When cubic CuI (100) grown on chalcopyrite CuInTe2 (001), coincidence cell 3 is calculated with r²SCAN+rVV10 with dielectric-dependent hybrid r²SCAN band edges (remark: not checked against measurements), the VBM of CuI relative to CuInTe2 is -0.36 eV and the CBM of CuI relative to CuInTe2 is 1.80 eV.
We ran r²SCAN+rVV10 with HSE06 band edges on cubic SrO (100) grown on zinc-blende ZnTe (110) and found that its VBM of SrO relative to ZnTe is -1.04 eV and its CBM of SrO relative to ZnTe is 1.70 eV.